Calculated properties

Compound & Symmetry & Functional & Result \\
\hline
Zr4Ru7As6 & Im-3m, #229 & r2SCAN & unit cell volume (Z = 2) 538.2 Å³; volume per atom 15.83 Å³ \\
FrAgF5 & Immm & r2SCAN & unit cell volume 260.1 Å³; number of atoms in the cell 14 \\
bismuth telluride (Bi2Te3) & R-3m, #166 & revPBE+D3(BJ) & unit cell volume (hexagonal axes, 15 atoms) 495.0 Å³; volume per atom 33.00 Å³ \\
LiBaScAs2 & I-4m2 & r2SCAN0 & unit cell volume 252.5 Å³; number of formula units Z 2 \\